* calcium copper silicide (Ca<sub>3</sub>Cu<sub>4</sub>Si<sub>4</sub>) [Immm, orthorhombic]: r²SCAN shear modulus 54 GPa, Young's modulus 134 GPa
* Mg<sub>3</sub>S<sub>2</sub>Se [Cc, monoclinic]: r²SCAN shear modulus 20 GPa, Young's modulus 54 GPa
* IO<sub>12</sub>Tl<sub>6</sub> [R-3, rhombohedral]: r²SCAN shear modulus 39 GPa, Young's modulus 107 GPa
* K2NaInBi2 [Ibam]: r2SCAN+rVV10 shear modulus 10 GPa, Young's modulus 26 GPa
* Fe2CoPt3 [Cmmm]: r²SCAN shear modulus 88.5 GPa, Young's modulus 234 GPa, Poisson ratio 0.32, density 15.2 g/cm³, hydrostatic bulk modulus 219 GPa, universal anisotropy index 1.2
* BaFe<sub>2</sub>O<sub>8</sub>P<sub>2</sub> [P1, triclinic]: r2SCAN+U shear modulus 41.9 GPa, Young's modulus 106 GPa, Poisson ratio 0.27, density 4.51 g/cm³, hydrostatic bulk modulus 65.7 GPa, universal anisotropy index 0.93
* C<sub>7</sub>H<sub>4</sub>AgNO<sub>2</sub>S<sub>2</sub> [P2<sub>1</sub>/c, monoclinic]: r2SCAN+rVV10 shear modulus 6.2 GPa, Young's modulus 16.7 GPa, Poisson ratio 0.34, density 2.53 g/cm³, hydrostatic bulk modulus 17.2 GPa, universal anisotropy index 1.3
* magnesium vanadium boride (MgVB<sub>4</sub>) [P6/mmm, hexagonal]: r²SCAN shear modulus 178 GPa, Young's modulus 410 GPa, Poisson ratio 0.15, density 3.76 g/cm³, hydrostatic bulk modulus 190 GPa, universal anisotropy index 0.99
* Rb3AgO [P63/mmc]: r²SCAN shear modulus 3 GPa, Young's modulus 7 GPa
* NbPd4Pt4 [I4/mmm]: r²SCAN shear modulus 74.9 GPa, Young's modulus 202 GPa, Poisson ratio 0.35, density 15.7 g/cm³, hydrostatic bulk modulus 228 GPa, universal anisotropy index 0.78
* strontium titanium fluoride (SrTiF<sub>6</sub>) [R-3, rhombohedral]: r²SCAN shear modulus 9 GPa, Young's modulus 14 GPa
* Cu(NH3)2Br [No. 15]: r2SCAN+rVV10 shear modulus 5.7 GPa, Young's modulus 15.4 GPa, Poisson ratio 0.34, density 2.71 g/cm³, hydrostatic bulk modulus 15.0 GPa, universal anisotropy index 2.8
* intermetallic Na<sub>2</sub>Ag<sub>5</sub>Zn<sub>5</sub> [Pmmm, orthorhombic]: r²SCAN shear modulus 26 GPa, Young's modulus 69 GPa
* EuKNaNbO<sub>5</sub> [P4/nmm, tetragonal]: r²SCAN shear modulus 41.4 GPa, Young's modulus 107 GPa, Poisson ratio 0.29, density 4.85 g/cm³, hydrostatic bulk modulus 81.2 GPa, universal anisotropy index 0.67
* IMnSbSe<sub>2</sub> [C2/m, monoclinic]: r2SCAN+rVV10 shear modulus 22.7 GPa, Young's modulus 56.1 GPa, Poisson ratio 0.24, density 5.69 g/cm³, hydrostatic bulk modulus 34.4 GPa, universal anisotropy index 0.50
* intermetallic Ti<sub>4</sub>NbAu<sub>3</sub> [P4/mmm, tetragonal]: r²SCAN shear modulus 37.4 GPa, Young's modulus 103 GPa, Poisson ratio 0.38, density 10.6 g/cm³, hydrostatic bulk modulus 142 GPa, universal anisotropy index 2.1
* intermetallic PtBe<sub>12</sub> [I4/mmm, tetragonal]: r²SCAN shear modulus 86.8 GPa, Young's modulus 215 GPa, Poisson ratio 0.24, density 4.61 g/cm³, hydrostatic bulk modulus 138 GPa, universal anisotropy index 2.0; vs lab value: density = 4.521 g/cm³ (X-ray density)
* intermetallic HfRhZn [Pnma, orthorhombic]: r²SCAN shear modulus 50 GPa, Young's modulus 137 GPa
* intermetallic Tm<sub>3</sub>Pt<sub>4</sub> [R-3, rhombohedral]: r²SCAN shear modulus 34.4 GPa, Young's modulus 94.9 GPa, Poisson ratio 0.38, density 15.7 g/cm³, hydrostatic bulk modulus 132 GPa, universal anisotropy index 0.42
* manganese cobalt rhodium silicide (MnCoRhSi) [F-43m, cubic]: r²SCAN shear modulus 96.5 GPa, Young's modulus 253 GPa, Poisson ratio 0.31, density 8.35 g/cm³, hydrostatic bulk modulus 223 GPa, universal anisotropy index 0.44
* rutile (O<sub>2</sub>Ti): r2SCAN+rVV10 shear modulus 118 GPa, Young's modulus 305 GPa; vs lab value: shear modulus = 111.5 GPa (rutile, polycrystal, 298 K), Young's modulus = 277 GPa (rutile)
* Ca5Si2N6 [C2/c]: r²SCAN shear modulus 52.4 GPa, Young's modulus 135 GPa, Poisson ratio 0.29, density 3.07 g/cm³, hydrostatic bulk modulus 104 GPa, universal anisotropy index 1.0
* intermetallic YNiAl<sub>4</sub> [Cmcm, orthorhombic]: GGA-PBEsol shear modulus 63 GPa, Young's modulus 156 GPa
* Ba<sub>12</sub>O<sub>20</sub>Sr [I4mm, tetragonal]: r²SCAN shear modulus 38 GPa, Young's modulus 98 GPa